Simulation summary

Q: What does GGA-PBE give for Tm2NiAs2 (thulium nickel arsenide) [P6_3/mmc, no. 194] (remark: 4f moments left out)?
A: The magnetic moment is 0.00 μB per formula unit.

Task: estimate the r2SCAN meta-GGA result for Sc2Sn intermetallic [P6_3/mmc, no. 194].
Answer: net magnetic moment 1.78 μB per formula unit

Task: estimate the WC result for FeNi2O3 [P-3m1] (remark: another spin order may be lower).
Answer: total magnetic moment 4.30 μB/formula unit

Task: estimate the r2SCAN+U result for ZnCr2TiO6 (zinc chromium titanium oxide) [R3, no. 146].
Answer: net magnetic moment 6.0 μB/formula unit

Task: estimate the GGA-PBE result for Co2NiIn intermetallic [I4/mmm, no. 139] (remark: another spin order may be lower).
Answer: total magnetic moment 3.3 μB per formula unit

Task: estimate the r2SCAN meta-GGA result for Zr8N5 (zirconium nitride) [Pm, no. 6].
Answer: total spin moment 0.00 μB/formula unit

Task: estimate the r2SCAN+rVV10 result for TiOS [I4/m, no. 87].
Answer: net moment per formula unit 0.00 μB

Task: estimate the r2SCAN+U result for nickel orthotitanate [Cmmm, no. 65].
Answer: magnetic moment per formula unit 0.00 μB

Q: What does r2SCAN0 give for Hf12Sn3TaO32 (hafnium tin tantalum oxide) [P1, no. 1] (remark: the magnetic order is undecided)?
A: The total magnetic moment is 1.00 μB/formula unit.

Q: What does r2SCAN+rVV10 give for C26H24CoN2O12 [P-1, no. 2]?
A: The magnetic moment per formula unit is 3.00 μB.

Q: What does r2SCAN meta-GGA give for VReO6 (vanadium rhenium oxide) [P4mm, no. 99]?
A: The total spin moment per formula unit is 0.00 μB.

Q: What does r2SCAN+U give for manganese aluminate spinel?
A: The total spin moment is 0.00 μB per formula unit.

Q: What does r2SCAN meta-GGA give for Na8Ta9N18 [P-31m]?
A: The total magnetic moment per formula unit is 0.00 μB.

Q: What does r2SCAN meta-GGA give for Y2NiAlSi [Imm2]?
A: The total spin moment is 0.41 μB per formula unit.

Q: What does r2SCAN meta-GGA give for Y2NiC2 (yttrium nickel carbide) [I4/mmm, no. 139]?
A: The net magnetic moment is 0.00 μB per formula unit.

Q: What does r2SCAN meta-GGA give for Cu3BN [P-3m1, no. 164]?
A: The magnetic moment is 0.00 μB per formula unit.

Q: What does r2SCAN+U give for BaCuO2 [Cmcm]?
A: The net moment is 0.00 μB/formula unit.

Q: What does r2SCAN meta-GGA give for Ti6CN [C2, no. 5]?
A: The magnetic moment is 0.00 μB per formula unit.

Q: What does r2SCAN meta-GGA give for RuRh36Sn23 intermetallic [R3, no. 146]?
A: The net magnetic moment is 3.47 μB/formula unit.

Q: What does GGA-PBEsol give for Ru2Co2NiAl5 intermetallic [Amm2, no. 38]?
A: The net magnetic moment is 0.05 μB/formula unit.

Q: What does r2SCAN meta-GGA give for Nb2FeAu [P4/mmm]?
A: The net magnetic moment is 0.00 μB per formula unit.

Q: What does r2SCAN+U give for V4O9 (vanadium oxide) [C2/m, no. 12]?
A: The total magnetic moment is 2.00 μB per formula unit.

Task: estimate the r2SCAN+rVV10 result for Tl3AsSe3 [P213].
Answer: net magnetic moment per f.u. 0.00 μ_B

Q: What does r2SCAN meta-GGA give for FeIr3Sn4 intermetallic [R3, no. 146] (remark: not the ground state)?
A: The total magnetic moment is 1.73 μB per formula unit.